{"compound": "Ba2ZnTeO6", "space_group": "Fm-3m, No. 225", "method": "r²SCAN", "cell volume [Å³]": 540.8, "number of formula units Z": 4}
{"compound": "InAl4Bi2Sb3", "space_group": "R3m, No. 160", "method": "r2SCAN+rVV10", "volume of the conventional unit cell (hexagonal axes, 30 atoms) [Å³]": 938.4}
{"compound": "HfTaSnSe6", "space_group": "P3m1, No. 156", "method": "rev-vdW-DF2", "volume of the unit cell (Z = 1) [Å³]": 218.8}
{"compound": "Er3GaO", "space_group": "Pm-3m, No. 221", "method": "r²SCAN", "unit cell volume (Z = 1) [Å³]": 101.4, "volume per atom [Å³]": 20.27}